Tl2MgTe2 (Ibam) / r²SCAN+rVV10 / net moment 0.00 μB/formula unit
LiLaOI2 (P4/nmm) / r²SCAN+D4 / net moment 0.00 μB/formula unit
KPbI3F2 (I4mm) / r²SCAN / net moment 0.00 μB/formula unit
NpIBr3 (Pmma) / r²SCAN+rVV10 / net moment 0.00 μB/formula unit